Calculated properties

1. NbCuSi₂ (niobium copper silicide) (space group P4/nmm, No. 129): phonons alone in r²SCAN, at 300 K conduction-electron mean free path at room temperature calculated with r2SCAN plus any correction for spin-orbit interaction 19.3 nm, phonon-limited electrical resistivity at room temperature 26.40 uOhm cm
2. LaIrSi3 (space group I4mm): the Boltzmann equation for a metal (on r²SCAN's electron-phonon coupling, with PBEsol's spin-orbit correction) conduction-electron mean free path at room temperature calculated with r2SCAN plus any correction for spin-orbit interaction 8.1 nm, phonon-limited electrical resistivity at room temperature 27.18 uOhm cm, line resistivity at 8 nm linewidth and 300 K (square cross-section, r2SCAN with any spin-orbit coupling correction) 43.1 uOhm cm, Drude momentum relaxation time of electrons at room temperature in r2SCAN, with any spin-orbit coupling correction included 12.0 fs, ρ_max/ρ_min over directions (r2SCAN, SOC-corrected where applicable) 1.17, minimum over directions of the phonon-limited resistivity ρ at room temperature (r2SCAN, with SOC correction if any) 24.51 uOhm cm
3. Os-Al compound OsAl (space group Pm-3m, No. 221): the Boltzmann equation for a metal (on r²SCAN's electron-phonon coupling, with PBEsol's spin-orbit correction) conduction-electron mean free path at room temperature calculated with r2SCAN plus any correction for spin-orbit interaction 8.0 nm, phonon-limited electrical resistivity at room temperature (r2SCAN, including any spin-orbit correction) 8.09 uOhm cm, line resistivity at 8 nm linewidth and 300 K (square cross-section, r2SCAN with any spin-orbit coupling correction) 14.7 uOhm cm, Drude momentum relaxation time of electrons at room temperature in r2SCAN, with any spin-orbit coupling correction included 9.8 fs, ρ_max/ρ_min over directions (r2SCAN, SOC-corrected where applicable) 1.00, minimum over directions of the phonon-limited resistivity ρ at room temperature (r2SCAN, with SOC correction if any) 8.09 uOhm cm
4. Ac4N3 (space group R-3m): the Boltzmann equation for a metal (on r²SCAN's electron-phonon coupling, with PBEsol's spin-orbit correction) conduction-electron mean free path at room temperature calculated with r2SCAN plus any correction for spin-orbit interaction 4.8 nm, phonon-limited electrical resistivity at room temperature 62.37 uOhm cm, line resistivity at 8 nm linewidth and 300 K (square cross-section, r2SCAN with any spin-orbit coupling correction) 62.3 uOhm cm, Drude momentum relaxation time of electrons at room temperature in r2SCAN, with any spin-orbit coupling correction included 9.9 fs, ρ_max/ρ_min over directions (r2SCAN, SOC-corrected where applicable) 5.60, minimum over directions of the phonon-limited resistivity ρ at room temperature (r2SCAN, with SOC correction if any) 45.29 uOhm cm
5. WC-type CrC (space group P-6m2): phonons alone in r²SCAN, at 300 K conduction-electron mean free path at room temperature calculated with r2SCAN plus any correction for spin-orbit interaction 12.1 nm, phonon-limited electrical resistivity at room temperature 13.01 uOhm cm
6. Y-Zr-Pd compound YZrPd₆ (space group P6₃/mmc, No. 194): phonons alone in r²SCAN, at 300 K conduction-electron mean free path at room temperature calculated with r2SCAN plus any correction for spin-orbit interaction 42.4 nm, phonon-limited electrical resistivity at room temperature (r2SCAN, including any spin-orbit correction) 5.80 uOhm cm